First-principles data

crystal & space group & method & CIELAB lightness L* & a* & color parameter b* & CIELAB chroma C* \\
\hline
Ag₆SnSr₂ & P-3m1 & r²SCAN & 87 & -1 & 3 & 4 \\
Ag₂Au₉Ge & P4/mmm & r²SCAN & 86 & 2 & 14 & 14 \\
Ta3B2P & P63/mmc & r²SCAN & 75 & 0.00 & 2 & 2 \\
HfPt₂Y & P2₁/m & r²SCAN & 79 & -2 & 13 & 13 \\
CoNiPd4 & Cmmm & r²SCAN & 86 & -1 & 4 & 4 \\
Au2AgIn & I4/mmm & r²SCAN & 89 & 1 & 4 & 4 \\
NiPd₂Y₃ & P4/mmm & r²SCAN & 74 & 4 & 11 & 12 \\
Au₂GeTe₄Zn & I-42m & r2SCAN+rVV10 & 66 & -4 & -4 & 6 \\
Au3In2Ge & Cmc21 & r²SCAN & 92 & 0.00 & 0.00 & 0.00 \\
Rh₃RuZr₄ & P4/mmm & r²SCAN & 71 & 7 & 3 & 8 \\
ScPd2Zn10 & Fmmm & r²SCAN & 80 & 4 & 0.00 & 4 \\
Ga₂In₇Sr₃ & Cmmm & r²SCAN & 83 & -1 & 2 & 2 \\
Ca₃Ir₂La & C2/m & r²SCAN & 75 & 0.00 & 3 & 3 \\
B₂Rh₃Sc & P6/mmm & r²SCAN & 73 & 4 & 4 & 5 \\
BiInMg₂ & P4/mmm & r2SCAN+rVV10 & 85 & -2 & -4 & 5 \\
BiSe₂Y₄ & Cmcm & r2SCAN+rVV10 & 70 & -1 & 12 & 12 \\